Formula, Symmetry, System, Method, Result
Pt12CuNi2, I4/m, -, PBEsol+DMFT, γ 72.18 mJ/(mol K²)
iron titanium nitride FeTiN, #129, "double counting: fixed, bands: r2scan, kelvin: 600", r2SCAN+DMFT at 600 K with a fixed double counting, "DMFT magnetic-ion character of the band-edge states (lesser of the two edge values, 0 if there is no gap or a broad band defines it) 0.00 %; electronic heat capacity coefficient by DMFT 61.2 mJ/(mol K²)"
LaCoNiAs2, I-4m2, -2% uniaxial strain along [001], PBEsol+DMFT, γ 15.015 mJ/(mol K²)
Sc-V compound ScV2, #139, "(110) surface plane, t_film = 4.5 Å", PBEsol+DMFT, γ 23.748 mJ/(mol K²)
calcium copper gallium fluoride CaCu2GaF8, #12, -, r2SCAN+U, distance to the convex hull 87 meV atom⁻¹; total density of states (TDOS) at E_F 0.50 per eV per atom; bare Sommerfeld coefficient 14.0 mJ/(mol K²); density 4.22 g cm⁻³
La2PdCuAs2O2, #115, -, r2SCAN, distance to the convex hull 7 meV atom⁻¹; cohesive energy (E_coh) 5.40 eV per atom; total density of states (TDOS) at E_F 0.36 per eV per atom; bare Sommerfeld coefficient 6.80 mJ/(mol K²); density 7.12 g cm⁻³
SrMg2Au, Cmcm, -, r2SCAN, distance to the convex hull 0.0 meV atom⁻¹; cohesive energy (E_coh) 2.66 eV per atom; total density of states (TDOS) at E_F 0.51 per eV per atom; bare Sommerfeld coefficient 4.76 mJ/(mol K²); density 5.29 g cm⁻³; heat of formation with spin-orbit effects included -0.517 eV per atom
Ti-Ni-Pd compound Ti2Ni2Pd, #127, -, r2SCAN, distance to the convex hull 0.0 meV atom⁻¹; cohesive energy (E_coh) 5.05 eV per atom; total density of states (TDOS) at E_F 0.55 per eV per atom; bare Sommerfeld coefficient 6.45 mJ/(mol K²); density 7.86 g cm⁻³
Nb-V-Sn compound Nb5VSn2, #115, -, r2SCAN, distance to the convex hull 17 meV atom⁻¹; cohesive energy (E_coh) 5.62 eV per atom; total density of states (TDOS) at E_F 0.97 per eV per atom; bare Sommerfeld coefficient 18.24 mJ/(mol K²); density 8.56 g cm⁻³; heat of formation with spin-orbit effects included -0.197 eV per atom
zirconium titanium tantalum nitride ZrTi2TaN4, #10, -, PBEsol+DMFT, γ 8.568 mJ/(mol K²)
Sc-Mg-Cu compound ScMgCu2, #194, -, r2SCAN, distance to the convex hull 26 meV atom⁻¹; cohesive energy (E_coh) 3.56 eV per atom; total density of states (TDOS) at E_F 0.68 per eV per atom; bare Sommerfeld coefficient 6.40 mJ/(mol K²); density 4.93 g cm⁻³
Ba-Ni-Al compound BaNi2Al, #59, -, r2SCAN, distance to the convex hull 106 meV atom⁻¹; cohesive energy (E_coh) 4.01 eV per atom; total density of states (TDOS) at E_F 0.43 per eV per atom; bare Sommerfeld coefficient 4.08 mJ/(mol K²); density 5.50 g cm⁻³